Task: estimate the PET-MAD-S 1.6 (machine-learned potential) result for tetragonal Y2Sb in #129.
Answer: unit cell volume (6 atoms) 171.0 Å³ and volume per atom 28.51 Å³

Q: What does DFT-HSE06 give for rhombohedral La4Ga2Al in #166?
A: The unit cell volume (hexagonal axes, 21 atoms) is 625.1 Å³ and the volume per atom is 29.77 Å³.

Task: estimate the optB88-vdW result for trigonal V2Ni in #164.
Answer: unit cell volume 75.02 Å³, number of atoms in the cell 6 and volume per atom 12.50 Å³

Task: estimate the DFT-PBEsol result for antifluorite Na2Se in Fm-3m.
Answer: unit cell volume (12 atoms) 311.4 Å³

Task: estimate the DFT-r2SCAN result for tetragonal Ti16N15 in #123.
Answer: unit cell volume (Z = 1) 302.9 Å³ and volume per atom 9.770 Å³

Task: estimate the rev-vdW-DF2 result for orthorhombic Y2NiZn in #38.
Answer: unit cell volume (Z = 2) 170.8 Å³

Q: What does DFT-r2SCAN give for monoclinic Rb2SeBr4I2 in #12?
A: The unit cell volume (Z = 2) is 660.4 Å³.

Task: estimate the DFT-r2SCAN result for BaNb4O6 in P4/mmm.
Answer: unit cell volume (11 atoms) 144.3 Å³

Task: estimate the r2SCAN+U result for monoclinic Gd2Ni2O5 in #11.
Answer: unit cell volume (Z = 2) 229.5 Å³

Task: estimate the r2SCAN+rVV10 result for monoclinic Cs4Na3CaSbTe3 in #11.
Answer: unit cell volume 919.4 Å³ and number of formula units Z 2

Q: What does r2SCAN+rVV10 give for trigonal Bi4SnSe7 in #164?
A: The unit cell volume is 344.3 Å³ and the number of formula units Z is 1.

Task: estimate the DFT-r2SCAN result for cubic EuIrGa3 in #221.
Answer: unit cell volume 270.9 Å³ and number of formula units Z 3

Task: estimate the PET-MAD-S 1.6 (machine-learned potential) result for hexagonal ZnS (zinc monosulfide) in #186.
Answer: unit cell volume (Z = 14) 548.2 Å³

Q: What does MACE-MPA-0 (machine-learned potential) give for AlScIn2N4 in Cmmm?
A: The unit cell volume is 184.3 Å³ and the number of formula units Z is 2.

Q: What does DFT-r2SCAN give for ScPd2InGa2 in P-3m1?
A: The unit cell volume (6 atoms) is 103.5 Å³ and the volume per atom is 17.25 Å³.

Q: What does MACE-MPA-0 (machine-learned potential) give for hexagonal LiGeSb in #186?
A: The unit cell volume (6 atoms) is 145.8 Å³ and the volume per atom is 24.30 Å³.

Q: What does r2SCAN+rVV10 give for tetragonal Rb2Eu2BiSb in #99?
A: The unit cell volume (Z = 1) is 262.7 Å³ and the volume per atom is 43.79 Å³.

Q: What does DFT (LDA) give for cubic ZnO2 (zinc dioxide) in #225?
A: The unit cell volume is 112.3 Å³, the number of atoms in the cell is 12 and the volume per atom is 9.355 Å³.

Q: What does DFT-PBEsol give for trigonal InB5PSb5 in #156?
A: The unit cell volume is 229.3 Å³, the number of atoms in the cell is 12 and the volume per atom is 19.11 Å³.

Q: What does HSE06+D3 give for triclinic C7H6N4Se3 in #2?
A: The unit cell volume (Z = 2) is 540.4 Å³.

Q: What does r2SCAN+rVV10 give for RbBa2Pt in P3m1?
A: The unit cell volume (4 atoms) is 218.2 Å³ and the volume per atom is 54.56 Å³.

Q: What does PET-OMat-S (machine-learned potential) give for monoclinic Ca2Co2CSi in #12?
A: The unit cell volume is 207.5 Å³ and the number of atoms in the cell is 12.

Task: estimate the r2SCAN+rVV10 result for tetragonal Cu2IBr in #122.
Answer: unit cell volume 390.4 Å³ and number of formula units Z 4

Task: estimate the DFT-r2SCAN result for Li5CrMn3As4 in Cm.
Answer: unit cell volume 439.7 Å³ and number of formula units Z 2